DFT results

Calculations on tetragonal Sc4Cu3Ga16 [P4/mmm] with r2SCAN meta-GGA yield an energy above the ground-state hull of 47 meV/atom, an E_coh of 3.53 eV per atom, a total DOS at the Fermi energy of 0.37 per eV per atom, an unenhanced Sommerfeld coefficient γ of 20.0 mJ/(mol K²) and a density of 6.44 g/cm³.

Calculations on tetragonal TaW2Mo3 [P4/mmm] with r2SCAN meta-GGA yield an energy above the ground-state hull of 1 meV/atom, an E_coh of 6.90 eV per atom, a total DOS at the Fermi energy of 0.44 per eV per atom, an unenhanced Sommerfeld coefficient γ of 6.30 mJ/(mol K²), a density of 14.42 g/cm³ and a DFT+SOC formation energy of -0.095 eV per atom.

Calculations on LaSc3Co [Pm-3m] with r2SCAN meta-GGA yield an energy above the ground-state hull of 53 meV/atom, an E_coh of 4.21 eV per atom, a total DOS at the Fermi energy of 0.98 per eV per atom, an unenhanced Sommerfeld coefficient γ of 11.50 mJ/(mol K²) and a density of 4.49 g/cm³.

Calculations on orthorhombic ZrCuInGa [Pmmm] with r2SCAN meta-GGA yield an energy above the ground-state hull of 61 meV/atom, an E_coh of 4.07 eV per atom, a total DOS at the Fermi energy of 0.30 per eV per atom, an unenhanced Sommerfeld coefficient γ of 2.84 mJ/(mol K²) and a density of 7.97 g/cm³.